First-principles data

1. P2Zn [P-3m1], in the HgP2 lattice: r2SCAN+rVV10 lowest optical-branch frequency at the BZ center (negative for an imaginary mode) -33.01 cm-1